{"compound": "La3Mg4Cu4", "space_group": "#71", "method": "r2SCAN meta-GGA", "mean Bader effective charge QB of La [e]": 1.20, "mean Bader effective charge QB of Mg [e]": 1.28, "mean Bader effective charge QB of Cu [e]": -2.19}
{"compound": "Ti4FeS4", "space_group": "#87", "method": "PBEsol+DMFT", "maximum dynamically screened moment of a d shell in the paramagnetic state [Bohr magnetons]": 1.969, "largest instantaneous d-shell moment m_inst [Bohr magnetons]": 2.311}
{"compound": "BaAu2Sn2", "space_group": "#139", "method": "GGA-PBEsol", "lowest zone-center optical phonon frequency (negative if imaginary) [cm-1]": 44.21}
{"compound": "CsIn(HPO4)2", "space_group": "P-1", "method": "r2SCAN meta-GGA", "elastic shear modulus [GPa]": 26.0, "Young's modulus [GPa]": 66.8, "Poisson's ratio": 0.28, "crystal density [g/cm^3]": 3.96, "bulk modulus under hydrostatic loading [GPa]": 50.1, "AU": 0.52}
{"compound": "NiRu4Ir4", "space_group": "#139", "method": "r2SCAN meta-GGA", "mean Bader effective charge QB of Ni [e]": 0.20, "mean Bader effective charge QB of Ru [e]": 0.21, "mean Bader effective charge QB of Ir [e]": -0.26}
{"compound": "ScTi2P", "space_group": "Cmcm", "method": "r2SCAN meta-GGA", "principal EFG component Vzz at the Sc site [×10²¹ V/m²]": -1.66, "electric field gradient asymmetry η at the scandium nucleus": 0.68, "absolute value of the nuclear quadrupole coupling constant of scandium [MHz]": 8.83, "highest NQR transition frequency for Sc [MHz]": 1.80, "principal EFG component Vzz at the Ti site [×10²¹ V/m²]": -1.71, "electric field gradient asymmetry η at the titanium nucleus": 0.68}
{"compound": "La3Rh7Zn2", "space_group": "#166", "method": "r2SCAN meta-GGA", "ΔHf [eV per atom]": -0.67}
{"compound": "MnPd3", "space_group": "#139", "method": "r2SCAN meta-GGA", "Drude plasma energy ħΩ_p [eV]": 4.10, "Fermi velocity vF (rms) [×10⁵ m/s]": 3.86, "product of electrical resistivity ρ and carrier mean free path λ [×10⁻¹⁶ Ω m²]": 14.1, "smallest intraband plasma frequency [eV]": 4.09, "maximum plasma frequency [eV]": 4.13, "product of bulk resistivity and mean free path (ρ0λ) along the optimal axis [×10⁻¹⁶ Ω m²]": 13.7}